MACE-MPA-0+D3(BJ) (machine-learned potential) predicts that monoclinic N8Si3Ti3 (space group Pm, #6) has a unit cell volume of 164.2 Å³ and a number of formula units Z of 1.
GGA-PBE gives monoclinic Mo2W3 (space group C2/m, #12) a unit cell volume (10 atoms) of 160.3 Å³ and a volume per atom of 16.03 Å³.
GGA-PBE gives Pb2HfTiO6 (space group R3m) a unit cell volume (hexagonal axes) of 409.0 Å³, a number of atoms in the cell of 30 and a volume per atom of 13.63 Å³.
r²SCAN gives orthorhombic AsIrSe (space group Pbca, #61) a unit cell volume (24 atoms) of 435.1 Å³.
r2SCAN+D4 gives VOICl6 (space group P-1) a unit cell volume (18 atoms) of 482.6 Å³.
mBEEF predicts that LiBaZnF6 (space group P312) has a unit cell volume (9 atoms) of 132.5 Å³.
rVV10 gives monoclinic As3Te4 (space group C2/m, #12) a unit cell volume (14 atoms) of 409.9 Å³ and a volume per atom of 29.28 Å³.
MACE-MPA-0 (machine-learned potential) predicts that orthorhombic Hf2O6PbSr (space group Amm2, #38) has a unit cell volume (20 atoms) of 288.7 Å³.
r2SCAN+rVV10 predicts that CsMo3S3 (space group P63/m) has a unit cell volume (Z = 2) of 327.3 Å³ and a volume per atom of 23.38 Å³.
SevenNet-0+D3(BJ) (machine-learned potential) gives monoclinic HfSSe (space group C2/c, #15) a unit cell volume (Z = 8) of 544.8 Å³ and a volume per atom of 22.70 Å³.
r2SCANh gives Ti15TeO32 (space group Cm) a unit cell volume (96 atoms) of 1010 Å³.
r²SCAN predicts that trigonal Co8Nb3Zr (space group P3m1, #156) has a unit cell volume of 158.9 Å³ and a number of formula units Z of 1.
r²SCAN gives LaMg7Ag5 (space group Imm2) a unit cell volume (Z = 2) of 540.3 Å³.
PBE0 gives cubic YOF (space group F-43m) a unit cell volume (Z = 4) of 155.3 Å³ and a volume per atom of 12.94 Å³.
MACE-MPA-0+D3(BJ) (machine-learned potential) predicts that orthorhombic O4SiSn (space group Pmmm, #47) has a unit cell volume of 123.2 Å³ and a number of formula units Z of 2.
GFN1-xTB (tight binding) predicts that tetragonal In6N8SiZn (space group P-42m, #111) has a unit cell volume of 264.3 Å³ and a number of atoms in the cell of 16.
GGA-PBEsol predicts that monoclinic GePtV (space group P21/m, #11) has a unit cell volume of 85.44 Å³ and a number of formula units Z of 2.
rVV10 predicts that POF (space group P21) has a unit cell volume of 95.34 Å³, a number of atoms in the cell of 6 and a volume per atom of 15.89 Å³.
SG4 gives tetragonal Cu2Ga2HfIr2Ti (space group P-4m2, #115) a unit cell volume of 115.5 Å³ and a number of atoms in the cell of 8.
PET-OMAD-S (machine-learned potential) predicts that trigonal C3NbTi5 (space group P31m, #157) has a unit cell volume (Z = 1) of 117.8 Å³ and a volume per atom of 13.09 Å³.
GGA-PBE gives fcc Ir (space group Fm-3m, #225) a unit cell volume (4 atoms) of 57.82 Å³.
PET-MAD-S 1.6 (machine-learned potential) gives ZnCN2 (space group R-3m) a unit cell volume (hexagonal axes, Z = 3) of 126.6 Å³.
MACE-MPA-0 (machine-learned potential) predicts that tetragonal HfNbO8Si2 (space group I-4m2, #119) has a unit cell volume of 263.6 Å³, a number of formula units Z of 2 and a volume per atom of 10.98 Å³.
r²SCAN gives SrAu2(SO4)4 (space group C2/m) a unit cell volume of 702.4 Å³ and a number of atoms in the cell of 46.
r²SCAN gives trigonal Be2Cd4STe5 (space group P3m1, #156) a unit cell volume of 354.5 Å³ and a number of atoms in the cell of 12.
HSE predicts that monoclinic Al3BGaN5 (space group Cm, #8) has a unit cell volume (Z = 2) of 191.4 Å³.
DFT-LDA gives monoclinic CdS3Zn2 (space group Cc, #9) a unit cell volume of 490.3 Å³ and a number of atoms in the cell of 24.
PBE+U predicts that orthorhombic CrHgO4Sb (space group Pnma, #62) has a unit cell volume of 465.4 Å³, a number of atoms in the cell of 28 and a volume per atom of 16.62 Å³.
r2SCAN+rVV10 gives hexagonal Br6OSr4 (space group P63mc, #186) a unit cell volume (Z = 2) of 630.3 Å³.
PET-OMAD-S (machine-learned potential) gives trigonal CNZr2 (space group P3m1, #156) a unit cell volume of 147.1 Å³ and a number of atoms in the cell of 12.
GGA-PBE predicts that α-N4Si3 has a unit cell volume (Z = 4) of 301.8 Å³ and a volume per atom of 10.78 Å³.
r²SCAN predicts that tetragonal AsHLaNi (space group P4/nmm, #129) has a unit cell volume of 129.5 Å³ and a number of atoms in the cell of 8.